Calculated properties

## Mn2(PO4)(P2O7) [P-1]
r2SCAN+U results
elastic tensor component C24: 18.5 GPa
elastic tensor component C25: -3.6 GPa
elastic tensor component C26: -18.0 GPa
elastic tensor component C34: 14.1 GPa
elastic tensor component C35: 3.4 GPa
elastic tensor component C36: -23.0 GPa

## Zr2V3Si4 [P2_1/c]
DFT-r2SCAN results
elastic tensor component C44: 117 GPa
elastic tensor component C55: 116 GPa
elastic tensor component C66: 144 GPa
elastic tensor component C15: -6.4 GPa
elastic tensor component C25: -3.4 GPa
elastic tensor component C35: 3.2 GPa